Q: What does PBEsol give for YUO4 (I41/amd)?
A: The cell volume per atom is 12 Å³/atom.

Q: What does r2SCAN+rVV10 with HSE06 band edges give for the Hf<sub>2</sub>Te(001) [C2/m]/SrGa<sub>4</sub>O<sub>7</sub>(110) [C2/c] interface (remark: this method failed a lab check: a barrier's change between two metals on one substrate)?
A: The Schottky barrier Φ<sub>n</sub> is 0.452 eV and the Schottky barrier Φ<sub>p</sub> is 3.92 eV.

Q: What does r2SCAN with HSE06 band edges give for Sc on Si's site in Si2ON2 (Cmc21) (remark: further charges may be stable)?
A: The ZPL of the conduction-band-to-defect transition (initial charge state 0) is 5.21 eV, the relaxation energy for electron capture in charge state 0 is 1.07 eV, the ⟨ħω⟩ (e⁻ capture, initial q = 0) is 85 meV, the lower bound on the Huang–Rhys factor S for electron capture in charge state 0 is 12.6, the classical energy barrier to non-radiative electron capture by the defect in charge state 0 is 3.99 eV and the emission maximum assuming radiative electron capture by a center of charge 0 is 4.14 eV.

Q: What does r2SCAN+rVV10 with HSE06 band edges give for SrS<sub>2</sub>(112) [I4/mcm] on a Ga<sub>2</sub>AsP(001) [P-4m2] [zincblende (100)] substrate?
A: The valence band offset (film relative to the substrate) is -0.37 eV and the conduction band offset (film relative to the substrate) is 0.24 eV.

Q: What does PBEsol give for monoclinic Cd<sub>4</sub>HgSe<sub>5</sub>TeZn (Cm) (+3% uniaxial strain parallel to [001])?
A: The cell volume per atom is 28 Å³/atom.

Task: estimate the r2SCAN+U on a learned potential's paths result for lithium interstitial migration in LiO<sub>6</sub>Si<sub>2</sub>V clinopyroxene (C2/c) (ion charge: 1, path: the easiest).
Answer: migration barrier E<sub>m</sub> 0.54 eV

Task: estimate the r2SCAN result for the (100) surface of orthorhombic yttrium ruthenium boride (YRuB<sub>2</sub>) (Pnma) (top layer Ru, then 2 B).
Answer: outward shift δz of outer Ru atoms with respect to mid-slab -0.20 Å

Q: What does r2SCAN give for triclinic Dy<sub>2</sub>O<sub>14</sub>S<sub>2</sub>Te<sub>2</sub>Zn (P-1)?
A: The dysprosium phonon band centre is 131 cm^-1, the zinc phonon band centre is 178 cm^-1, the tellurium phonon band centre is 188 cm^-1, the sulfur phonon band centre is 688 cm^-1 and the oxygen phonon band centre is 478 cm^-1.

Task: estimate the HSE06 result for ludwigite Ni2MnO2(BO3).
Answer: computed E<sub>g</sub> 2.7 eV

Task: estimate the LDA result for the neutral point defect Vac<sub>Rh</sub> in cubic Ta-Rh-Ni compound TaRhNi<sub>4</sub> (F-43m) (24-atom simulation cell).
Answer: electronic DOS in a window of about ±0.4 eV centered on the Fermi energy 1.065 states/eV per atom

Experimentally, the interface of Ge with CuInSe2 has a conduction band offset of 0.25 eV (in size, amorphous Ge on fractured CuInSe2, staggered gaps, photoemission).
Q: What does r2SCAN+rVV10 with dielectric-dependent hybrid r2SCAN band edges give for Fd-3m Ge(110) on I-42d CuInSe2(110) (remark: this method missed its lab check)?
A: The conduction band offset (film relative to the substrate) is 0.53 eV.

Task: estimate the r2SCAN result for the point defect Ga<sub>Si</sub> (9-fold site) in orthorhombic La<sub>5</sub>OSi<sub>3</sub> (Fmmm) (substitution level 1/12).
Answer: substitutional energy 0.4 eV